DFT-r2SCAN predicts that Ca2PdSn3 [Cm] has a volume-normalized absorption cross section of a small nanosphere in water (400–700 nm) of 15 μm²/μm³ and a volume-normalized absorption cross section of a small nanosphere in water (700–1350 nm) of 5.4 μm²/μm³. r2SCAN+U gives MnSeO$_{4}$ [#31] a mean Bader charge on manganese atoms of 1.63 e, a mean Bader charge on selenium atoms of 2.98 e and a mean Bader charge on oxygen atoms of -1.15 e. r2SCAN+rVV10 predicts that Ga2TeSeS [Cc] has an electron effective mass at 7° from the normal to the ab plane of 0.21 m₀, a conduction-band effective mass along b of 0.25 m₀ and an electron effective mass along a direction 7° from [100] of 0.30 m₀. r2SCAN+rVV10 predicts that CdInAlSe$_{4}$ [#82] has a ρ$_{calc}$ of 4.95 g/cc, an energy relative to the most stable decomposition products of 0 meV per atom and a cohesive energy E$_{c}$ of 3.48 eV atom⁻¹.